Ba2SrCaTe4 (space group P2/m) | r²SCAN+rVV10 | unit cell volume 309.5 Å³ | number of formula units Z 1
Li14MgSi4 (space group I-42d) | DFT-r2SCAN | unit cell volume (Z = 4) 1212 Å³
KBeB₃N₄ (space group Pmc2₁) | DFT-r2SCAN | unit cell volume (18 atoms) 243.4 Å³
HfSnO₄ (space group P4̄m2) | PET-MAD-S 1.6 (machine-learned potential) | unit cell volume (6 atoms) 68.00 Å³
CsMg₂Hg₂As₃ (space group Pmmm) | DFT-HSE06 | unit cell volume (8 atoms) 220.7 Å³
Ba₂CaSb₂ (space group P3̄m1) | DFT-PBEsol | unit cell volume (5 atoms) 197.5 Å³
GaGe14As (space group F-43m) | DFT-r2SCAN | unit cell volume (64 atoms) 1472 Å³ | volume per atom 23.00 Å³
ZrGe₂SiO₈ (space group Cmmm) | SevenNet-l3i5+D3(BJ) (machine-learned potential) | unit cell volume 239.9 Å³ | number of atoms in the cell 24
CoAg₂CuSn₄ (space group P3m1) | r²SCAN+rVV10 | unit cell volume 158.7 Å³ | number of formula units Z 1
SnSi₇C₈ (space group Pm) | DFT-r2SCAN | unit cell volume (16 atoms) 175.6 Å³
Y₃GaSe₂ (space group Immm) | DFT-r2SCAN | unit cell volume 295.8 Å³ | number of atoms in the cell 12
silver aluminum telluride (space group Pmn2₁) | r²SCAN+SOC | unit cell volume (8 atoms) 248.6 Å³